Task: estimate the LDA result for La1 Rh4 Sn12 (space group No. 204).
Answer: unit cell volume (Z = 2) 790.2 Å³

Task: estimate the r2SCAN+rVV10 result for Cu2 Ga2 S3 Se1 (space group No. 5).
Answer: unit cell volume 305.8 Å³ and number of atoms in the cell 16

Q: What does PBE0 give for Cr1 O4 Y1 (space group No. 141)?
A: The unit cell volume (24 atoms) is 314.2 Å³ and the volume per atom is 13.09 Å³.

Q: What does PBE+D3 give for Ga1 In1 P2 (space group No. 8)?
A: The unit cell volume is 563.0 Å³, the number of formula units Z is 6 and the volume per atom is 23.46 Å³.

Q: What does r2SCAN+rVV10 give for As3 In2 Sn1 (space group No. 44)?
A: The unit cell volume is 341.5 Å³ and the number of formula units Z is 2.

Task: estimate the rev-vdW-DF2 result for Mo1 Nb1 S4 (space group No. 164).
Answer: unit cell volume 222.5 Å³, number of formula units Z 2 and volume per atom 18.55 Å³

Task: estimate the r2SCAN+rVV10 result for Pb3BiTe2 (space group I4/mmm).
Answer: unit cell volume (12 atoms) 406.0 Å³ and volume per atom 33.83 Å³

Q: What does r²SCAN give for Cs4 Li2 S9 Sc4 (space group No. 156)?
A: The unit cell volume is 469.3 Å³ and the number of atoms in the cell is 19.

Task: estimate the r²SCAN result for Ba2 Cd1 Hf1 O8 Sc2 Sr2 Te2 (space group No. 119).
Answer: unit cell volume (Z = 2) 660.2 Å³

Task: estimate the r²SCAN result for Ga2 S5 Si1 (space group No. 20).
Answer: unit cell volume (Z = 8) 1383 Å³ and volume per atom 21.61 Å³

Q: What does HSE06+D3 give for CO2-III (space group Cmce) (remark: doubtful: two programs disagree under rVV10)?
A: The unit cell volume is 182.1 Å³ and the number of atoms in the cell is 12.

Task: estimate the PBE+D3(BJ) result for Ca1 F1 H1 (space group No. 216).
Answer: unit cell volume (12 atoms) 159.7 Å³